First-principles data

ordered Ga0.5Al0.5P (space group #160); TPSS; cell volume V (hexagonal axes, 12 atoms): 247.8 Å³
CeBi2O4Se (space group P4/mmm); r²SCAN+rVV10; cell volume V: 132.0 Å³; number of atoms in the cell: 8
BaZnSi (space group P63/mmc); MACE-MPA-0 (machine-learned potential); cell volume V (6 atoms): 164.5 Å³
SrCaSiS4 (space group #62); r2SCAN; cell volume V: 742.0 Å³; number of atoms in the cell: 28
TeSe3O8 (space group #40); SCAN+rVV10; cell volume V: 705.9 Å³; number of atoms in the cell: 48
BaVN3 (space group #63); HSE06; cell volume V: 308.4 Å³; number of atoms in the cell: 20; volume per atom: 15.42 Å³
Al3PAs2 (space group Immm); rVV10; cell volume V: 220.3 Å³; number of formula units Z: 2
EuAl2S4 (space group #66); PBE+U; cell volume V (28 atoms): 666.4 Å³
NiMoF6 (space group #148); PBEsol; cell volume V (hexagonal axes, Z = 3): 304.5 Å³
ZrTaFe2Ir2Ga2 (space group #115); MACE-MPA-0 (machine-learned potential); cell volume V (Z = 1): 118.2 Å³
MnPd2Sn (space group #225); LDA; cell volume V: 244.3 Å³; number of formula units Z: 4
MgCdZn3Te5 (space group #44); LDA; cell volume V: 586.1 Å³; number of formula units Z: 2
Sr2HfSbO6 (space group #14); r2SCAN; cell volume V (20 atoms): 278.1 Å³
FrInTe2 (space group #194); HSE06; cell volume V: 307.8 Å³; number of formula units Z: 2
PtNi2CuAl2 (space group #99); PBE; cell volume V (Z = 1): 76.23 Å³
BaIn2 (space group #194); HSEsol+SOC; cell volume V (Z = 2): 188.6 Å³; volume per atom: 31.43 Å³
Au2Sn2Sb (space group Cmc21); PET-OMAD-S (machine-learned potential); cell volume V: 524.7 Å³; number of formula units Z: 4; volume per atom: 26.23 Å³
PtBe2 (space group #180); r2SCAN; cell volume V (Z = 3): 93.87 Å³
CeCuSb2 (space group P4/nmm); PET-OMat-S (machine-learned potential); cell volume V: 189.6 Å³; number of formula units Z: 2
Ti2S2SeTe (space group P3m1); LDA; cell volume V: 117.6 Å³; number of atoms in the cell: 6; volume per atom: 19.60 Å³
MoNb2N3 (space group Cm); PBEsol; cell volume V: 124.7 Å³; number of atoms in the cell: 12; volume per atom: 10.39 Å³
Na9U3Si4O20F2 (space group #10); r²SCAN+U; cell volume V (38 atoms): 510.0 Å³
Na2N2Cl (space group #12); HSE12s; cell volume V: 170.6 Å³; number of atoms in the cell: 10
Hg3MnSe4 (space group #31); r2SCAN; cell volume V: 454.1 Å³; number of atoms in the cell: 16; volume per atom: 28.38 Å³